{"formula": "SnRuTeO7", "sg": "P21/c, No. 14", "xc": "r2SCAN+rVV10", "total spin moment [μB per formula unit]": 0.00}
{"formula": "Fe2CoPd2", "sg": "I4mm, No. 107", "xc": "DFT (LDA)", "remark": "another spin order may be lower", "magnetic moment [μB per formula unit]": 7.69}
{"formula": "Nb5Ge3", "sg": "I4/mcm, No. 140", "xc": "MS2", "magnetic moment [μB/formula unit]": 0.00}
{"formula": "BeVF4", "sg": "Cmcm", "xc": "r2SCAN+rVV10", "net magnetic moment [μB/formula unit]": 0.00}
{"formula": "RaMnS2", "sg": "Cmcm, No. 63", "xc": "r2SCAN+rVV10", "total spin moment [μB/formula unit]": 0.00}
{"formula": "MnPt5", "sg": "P4/mmm, No. 123", "xc": "DFT (LDA)", "remark": "not the ground state", "net magnetisation per formula unit [μB]": 3.65}
{"formula": "NdIrSb", "sg": "I41md", "xc": "PBEsol+SOC", "remark": "another spin order may be lower", "magnetic moment [μB per formula unit]": 3.10}
{"formula": "Rb2ZnNiCl6", "sg": "P-3m1", "xc": "DFT-r2SCAN", "remark": "another spin order may be lower", "net moment [μB/formula unit]": 2.0}
{"formula": "CdCr2As2O10", "sg": "Fddd", "xc": "DFT-r2SCAN", "remark": "another spin order may be lower", "total magnetic moment [μB/formula unit]": 4.00}
{"formula": "CrSnS3", "sg": "R3c", "xc": "DFT-r2SCAN", "net magnetisation [μB per formula unit]": 2.37}
{"formula": "KP2TeO8", "sg": "P-3, No. 147", "xc": "DFT-r2SCAN", "net magnetisation [μB per formula unit]": 1.00}
{"formula": "ZnN4H8Cl2", "sg": "C2/m, No. 12", "xc": "r2SCAN+rVV10", "net magnetisation per formula unit [μB]": 0.00}
{"formula": "CdGa4Sb4Se", "sg": "Cm, No. 8", "xc": "DFT-HSE06", "magnetic moment [μB/formula unit]": 0.00}
{"formula": "Sc3TiN4", "sg": "Cmmm, No. 65", "xc": "r2SCAN+rVV10", "net magnetic moment [μB/formula unit]": 0.00}
{"formula": "BiRu2O7", "sg": "I212121, No. 24", "xc": "DFT-r2SCAN", "total magnetic moment per formula unit [μB]": 0.00}
{"formula": "GdThPd2", "sg": "Amm2, No. 38", "xc": "DFT-r2SCAN", "magnetic moment [μB per formula unit]": 7.50}